Simulation summary

Compound, Space group, Method, Cell volume [Å³], Number of formula units Z
Cd2SnGePSb3, P1, r²SCAN, 245.5, 1